Simulation summary

Formula & Symmetry & Theory & Remark & Result \\
\hline
AuB & #139 & HSE06 hybrid DFT & - & cell volume 114.6 Å³; number of formula units Z 4 \\
ε-FeSi-type nickel monosilicide & - & TM & - & cell volume (8 atoms) 88.58 Å³ \\
CsEuVS$_{4}$ & #11 & r2SCAN+rVV10 & - & cell volume (Z = 2) 387.9 Å³ \\
Pd$_{3}$Au & #139 & PET-OMat-S (machine-learned potential) & - & cell volume (Z = 2) 127.5 Å³; volume per atom 15.94 Å³ \\
AlZr$_{5}$C$_{6}$ & #12 & PET-MAD-S 1.6 (machine-learned potential) & - & cell volume (Z = 2) 305.2 Å³ \\
Ti$_{4}$CSb$_{2}$P & #164 & DFT (PBEsol) & - & cell volume (8 atoms) 127.4 Å³ \\
Pd$_{2}$Au$_{5}$Zn & #99 & r2SCAN meta-GGA & - & cell volume 131.3 Å³; number of atoms in the cell 8 \\
MoO$_{3}$ (molybdenum(VI) oxide) & #129 & DFT (PBEsol) & - & cell volume (8 atoms) 112.1 Å³; volume per atom 14.01 Å³ \\
Cs$_{2}$NiPdC$_{4}$N$_{4}$Br$_{2}$ & #139 & DFT (PBEsol) & - & cell volume 607.1 Å³; number of formula units Z 2 \\
Lu$_{6}$O$_{6}$SeS$_{2}$ & #162 & MACE-MPA-0 (machine-learned potential) & - & cell volume (Z = 1) 234.1 Å³ \\
Pb$_{4}$SnSe$_{5}$ & #139 & SevenNet-0 (machine-learned potential) & - & cell volume 593.1 Å³; number of atoms in the cell 20; volume per atom 29.65 Å³ \\
Rb$_{2}$FeSe$_{2}$ & #72 & HISS & doubtful: it relaxed to a cell whose proportions differ from the given one's by over 8% & cell volume (Z = 4) 663.8 Å³ \\
CoSc$_{6}$Se$_{5}$ & #12 & r2SCAN meta-GGA & - & cell volume (24 atoms) 492.0 Å³ \\
AgMnP$_{2}$S$_{6}$ & #5 & r2SCAN+rVV10 & - & cell volume (Z = 2) 411.8 Å³ \\
Ti2N2O & Cmc21 & DFT (PBE) & - & cell volume (20 atoms) 333.0 Å³ \\
RbKPdI$_{6}$ & #82 & HSEsol & - & cell volume (Z = 2) 669.1 Å³ \\
Sb$_{3}$AsO$_{4}$F$_{4}$ & #1 & SevenNet-l3i5+D3(BJ) (machine-learned potential) & doubtful: it relaxed to a cell whose proportions differ from the given one's by over 8% & cell volume (Z = 1) 203.0 Å³; volume per atom 16.92 Å³ \\
Si$_{4}$GeCSn$_{2}$ & #6 & DFT (PBE) & - & cell volume (8 atoms) 172.7 Å³ \\
Hf$_{3}$Sn & #223 & rev-vdW-DF2 & - & cell volume (8 atoms) 171.0 Å³ \\
PbZnF4 & Cmc21 & AM05 & - & cell volume 342.9 Å³; number of formula units Z 4; volume per atom 14.29 Å³ \\
B$_{3}$AsP$_{2}$ & #156 & r2SCAN+rVV10 & - & cell volume (12 atoms) 147.4 Å³ \\
Ba4SnS5 & I4 & r2SCAN+rVV10 & - & cell volume 626.0 Å³; number of formula units Z 2 \\
Ba$_{2}$Hf$_{3}$S$_{8}$ & #12 & r2SCAN meta-GGA & - & cell volume (26 atoms) 709.9 Å³; volume per atom 27.30 Å³ \\
Cu$_{2}$HfS$_{3}$ & #11 & r2SCAN meta-GGA & - & cell volume 228.5 Å³; number of formula units Z 2 \\